Computed values

NaInOSe (Pmc2$_{1}$, No. 26) by DFT (r2SCAN) → field gradient Vzz (Se) -21.3 ×10²¹ V/m², field gradient's asymmetry (Se) 0.45
rock-salt PbTe (Fm-3m), at 300 K by r2SCAN+rVV10 → lattice thermal conductivity 1.8 W/(m K), isotopically pure lattice thermal conductivity 1.8 W/(m K), lattice thermal conductivity in 100 nm grains 1.6 W/(m K), lattice thermal diffusivity 1.5 mm²/s, isochoric heat capacity 1.20 MJ/(m³ K), heat capacity weighted anharmonic linewidth percent of frequency 4.9 [experimental value: thermal conductivity 0.022 W/(cm K) (300 K)]